{"compound": "BaO", "space_group": "#194", "system": "electron transport", "method": "r2SCAN + spin-orbit coupling", "Seebeck coefficient at 300 K (doping 1e+18 per cm³) [μV/K]": -386, "Seebeck coefficient at 300 K (doping 1e+19 per cm³) [μV/K]": -197, "Seebeck coefficient at 300 K (doping 1e+20 per cm³) [μV/K]": -73, "Seebeck coefficient at 300 K (doping 1e+21 per cm³) [μV/K]": -35}
{"compound": "LaRhAuSn2", "space_group": "P4/nmm", "method": "r2SCAN", "interband ε2 (3 eV)": 8.8, "interband ε2 (5 eV)": 7.3}
{"compound": "bismuthinite (Bi2S3)", "method": "RPBE", "remark": "it relaxed far from the starting structure; the highest polar mode's", "TO phonon at Γ [cm⁻¹]": 295}
{"compound": "Ta2RhPt", "space_group": "#65", "method": "r2SCAN", "absorption of a small sphere in water (400 to 700 nm) [μm²/μm³]": 12, "absorption of a small sphere in water (700 to 1350 nm) [μm²/μm³]": 5.6}
{"compound": "Mg2In2Bi", "space_group": "#2", "method": "r2SCAN+rVV10", "states at the Fermi level [per eV per atom]": 0.40}
{"compound": "Magnéli phase V5O9", "space_group": "#2", "method": "r2SCAN+U", "density [g/cm³]": 4.67}
{"compound": "zinc-blende BN(110) on InN(10-10)", "method": "r2SCAN+rVV10 with HSE06 band edges", "valence offset (film less substrate) [eV]": -0.73, "conduction offset (film less substrate) [eV]": 4.37}
{"compound": "HoErCBr2", "space_group": "#156", "method": "HSE06", "remark": "4f levels left out", "calculated band gap [eV]": 1.5}
{"compound": "Rh2IrPt9", "space_group": "#123", "method": "r2SCAN", "magnetisation [T]": 0.11, "spin polarisation at Fermi level [%]": 5}
{"compound": "Pb2VF8", "space_group": "#12", "method": "r2SCAN+U", "field gradient Vzz (Pb) [×10²¹ V/m²]": -13.5, "field gradient's asymmetry (Pb)": 0.86, "field gradient Vzz (V) [×10²¹ V/m²]": 4.47, "field gradient's asymmetry (V)": 0.11, "quadrupole coupling size (V) [MHz]": 5.62, "highest NQR line (V) [MHz]": 1.20}
{"compound": "Rb2Bi2(SeO3)3F2", "space_group": "#8", "system": "N substitutional on O, Wyckoff site 2a, x = 0.94, y = 0, z = 0.42", "method": "r2SCAN with HSE06 band edges", "transition level above valence band (0/-1) [eV]": 1.49, "transition level below conduction band (0/-1) [eV]": 3.04}
{"compound": "Ge2C", "space_group": "#21", "method": "r2SCAN", "formation energy [eV/atom]": 0.1}
{"compound": "MgO", "space_group": "#225", "system": "C in an interstitial position", "method": "HSE06", "zero phonon line (electron capture at charge +1) [eV]": 3.65, "relaxation energy (electron capture at charge +1) [eV]": 1.73, "emission peak if radiative (electron capture at charge +1) [eV]": 1.93, "emission width at 300 K (electron capture at charge +1) [eV]": 1.07}
{"compound": "BaAu2Sb2", "space_group": "P4/nmm", "method": "r2SCAN+rVV10", "reflectance (450 nm) [%]": 47, "reflectance (550 nm) [%]": 49, "reflectance (633 nm) [%]": 48, "reflectance (650 nm) [%]": 48}
{"compound": "Na2FeRuO6", "space_group": "P21/c", "method": "HSE06", "sizes of the largest moments within atomic spheres (Fe) [μB]": 3.97, "sizes of the largest moments within atomic spheres (Ru) [μB]": 0.54, "sizes of the largest moments within atomic spheres (O) [μB]": 0.12}
{"compound": "Na2Ni3F8", "space_group": "#12", "method": "r2SCAN+U shifted to the HSE06 gap", "onset of direct absorption at 1 per μm [eV]": 6.38, "calculated onset above band gap [eV]": 0.22, "onset of direct absorption at 10 per μm [eV]": 8.10, "direct absorption at 589 nm [per μm]": 0.00, "efficiency of an ideal solar cell 0.5 μm thick by direct absorption [%]": 0.0}
{"compound": "ScZrGe4", "space_group": "Pmmn", "method": "r2SCAN", "shear modulus [GPa]": 72, "Young's modulus [GPa]": 175}
{"compound": "TiCr2Ni9", "space_group": "#139", "method": "r2SCAN", "largest atomic moment [μB]": 2.41, "magnetisation [T]": 0.04, "size of the spin polarisation at Fermi level [%]": 11, "lead of parallel spins over the best other order [meV per magnetic atom]": -49}
{"compound": "BaNi2AsP", "space_group": "#107", "method": "r2SCAN", "unscreened plasma energy of free electrons [eV]": 4.73, "least unscreened plasma energy over polarisations [eV]": 2.97, "lowest plasmon [eV]": 12.97, "sunlight absorbed by an opaque piece [%]": 48, "daylight through a 10 nm film [%]": 49, "width of hyperbolic range [eV]": 0.00}
{"compound": "CsKZn2As2(11-24) surface", "space_group": "#164", "method": "r2SCAN+rVV10", "surface energy [J/m2]": 0.5}
{"compound": "LiAgIn2S4", "space_group": "#82", "method": "r2SCAN shifted to the HSE06 gap", "calculated onset above band gap [eV]": 0.02, "onset of direct absorption at 10 per μm [eV]": 3.40, "direct absorption at 589 nm [per μm]": 0.00, "efficiency of an ideal solar cell 0.5 μm thick by direct absorption [%]": 14.3}
{"compound": "Eu3Al2Ge4", "space_group": "#12", "method": "r2SCAN", "mean Bader basin volume (Eu) [Å³]": 20.9, "mean Bader basin volume (Al) [Å³]": 10.3, "mean Bader basin volume (Ge) [Å³]": 30.7}
{"compound": "AlNbO4", "space_group": "#12", "method": "r2SCAN", "distance to the next valence band [eV]": 0.08}
{"compound": "KYMo2O8", "space_group": "#60", "method": "r2SCAN+rVV10", "density [g/cm³]": 4.13, "energy above competing phases [meV/atom]": 11, "cohesive energy [eV/atom]": 6.00, "measured": "density = 4.1 g/cm³ (orthorhombic, directly measured)"}